Calculated properties

AlIn$_2$SbAs$_2$ [Cm] by DFT (PBEsol) -> unit cell volume 338.4 Å³, number of atoms in the cell 12, volume per atom 28.20 Å³
CdGeBi$_2$ [I$\bar{4}$2d] by DFT (r2SCAN) -> unit cell volume 557.5 Å³, number of formula units Z 4
Ag2IrWO6 [C2] by DFT (r2SCAN) -> volume of the unit cell (20 atoms) 272.8 Å³
Nb$_2$TaC$_3$ [Immm] by DFT (PBE) -> unit cell volume 135.2 Å³, number of atoms in the cell 12, volume per atom 11.27 Å³
simple cubic Bi by optB88-vdW -> conventional cell volume 36.67 Å³, number of atoms in the cell 1
Ni$_2$La$_2$Te [R$\bar{3}$m] by DFT (r2SCAN) -> cell volume V (hexagonal axes, 15 atoms) 376.9 Å³
Pb$_3$CdTe$_4$ [Pmm2] by SCAN -> volume of the unit cell 267.7 Å³, number of formula units Z 1
bowieite (Rh$_2$S$_3$) by rVV10 -> cell volume 329.4 Å³, number of atoms in the cell 20
Au$_3$Sc$_2$Y [P4/mmm] by OFR2 -> unit cell volume (Z = 1) 120.5 Å³
Al$_3$AgIn$_2$Ti$_2$ [Pmmm] by DFT (r2SCAN) -> unit cell volume (Z = 1) 139.3 Å³
AlB2-type ScB2 [P6/mmm] by MACE-MPA-0 (machine-learned potential) -> volume of the conventional unit cell (Z = 1) 30.08 Å³
Zn$_2$Cd$_2$MgO$_5$ [R3m] by SevenNet-0+D3(BJ) (machine-learned potential) -> unit cell volume (hexagonal axes) 414.0 Å³, number of formula units Z 3
NbNaO$_3$ [Pnma] by DFT (PBEsol) -> unit cell volume (Z = 4) 234.4 Å³, volume per atom 11.72 Å³
GaBP$_2$ [P$\bar{4}$m2] by DFT (r2SCAN) -> unit-cell volume 63.38 Å³, number of atoms in the cell 4, volume per atom 15.84 Å³
KAtF$_4$ [I4/mcm] by PBE0 -> volume of the unit cell (24 atoms) 489.8 Å³
CdTi$_2$ [I4/mmm] by PET-OMAD-S (machine-learned potential) -> unit cell volume (Z = 2) 105.6 Å³
PdLa$_2$SiO$_6$ [P1] by DFT (r2SCAN) -> cell volume 1178 Å³, number of atoms in the cell 80
AlAgPd$_2$ [P4/mmm] by SevenNet-l3i5 (machine-learned potential) -> cell volume 63.27 Å³, number of atoms in the cell 4, volume per atom 15.82 Å³
MnYGe$_3$ [Cmmm] by DFT (PBE) -> unit cell volume 384.2 Å³, number of formula units Z 4, volume per atom 19.21 Å³
Ta$_2$Rb$_3$AsS$_{11}$ [Cc] by HSE06+D3 -> cell volume V (68 atoms) 1672 Å³
Fe$_2$CuO$_4$ [C2/c] by r2SCAN+rVV10 -> volume of the conventional unit cell 289.0 Å³, number of atoms in the cell 28, volume per atom 10.32 Å³
PbCu$_6$ [R$\bar{3}$m] by DFT (r2SCAN) -> volume of the conventional unit cell (hexagonal axes) 291.2 Å³, number of atoms in the cell 21
Ga4NAs3 [Cm] by GFN1-xTB (tight binding) -> cell volume V 333.2 Å³, number of atoms in the cell 16
Ta [Im$\bar{3}$m] by DFT (PBEsol) -> volume of the conventional unit cell (2 atoms) 35.40 Å³